{"formula": "glassy Si40N40O20 (at.%)", "case": "Fe_Si center, mean over sites", "xc": "HSE06", "remark": "this method missed its lab check in oxides; a learned potential made the glass; only 3 of 6 sites gave a value", "vertical level above valence band (charge -1 to 0) [eV]": 0.27, "vertical level below conduction band (charge -1 to 0) [eV]": 4.52}
{"formula": "glassy Zn20Sn20O60 (at.%)", "case": "La_Sn center, mean over sites", "xc": "HSE06", "remark": "this method missed its lab check; a learned potential made the glass; only 2 of 6 sites gave a value", "vertical level above valence band (charge -1 to 0) [eV]": 0.07, "vertical level below conduction band (charge -1 to 0) [eV]": 2.43}